half-Heusler TiCoSb [F-43m] by PET-OMat-S (machine-learned potential) -> volume of the conventional unit cell 204.5 Å³, number of atoms in the cell 12
KNb4O4F2 [P4/mmm] by r2SCAN -> volume of the conventional unit cell 148.3 Å³, number of atoms in the cell 11
LaAgZn [P-6m2] by PBE -> volume of the conventional unit cell 71.71 Å³, number of atoms in the cell 3
Ca2Cd6SiGe [P4mm] by PET-MAD-S 1.6 (machine-learned potential) -> volume of the conventional unit cell 233.0 Å³, number of formula units Z 1
BaSr2Si3O9 [R3m] by r2SCAN -> volume of the conventional unit cell (hexagonal axes, 45 atoms) 500.2 Å³
cubic LaAlO3 [Pm-3m] by r2SCAN -> volume of the conventional unit cell 54.16 Å³, number of formula units Z 1
rocksalt GeS by rSCAN -> volume of the conventional unit cell (8 atoms) 155.8 Å³
RbAlPBr [Cc] by revPBE -> volume of the conventional unit cell (16 atoms) 572.5 Å³, volume per atom 35.78 Å³
CaNbO2 [R-3m] by PBEsol -> volume of the conventional unit cell (hexagonal axes, 12 atoms) 138.3 Å³
SnSe2 [P63/mmc] by r2SCAN+rVV10 -> volume of the conventional unit cell 149.7 Å³, number of atoms in the cell 6
SiSn [R3m] by PET-MAD-S 1.6 (machine-learned potential) -> volume of the conventional unit cell (hexagonal axes) 1142 Å³, number of formula units Z 21, volume per atom 27.19 Å³
weissbergite (TlSbS2) by PBEsol -> volume of the conventional unit cell (Z = 4) 412.3 Å³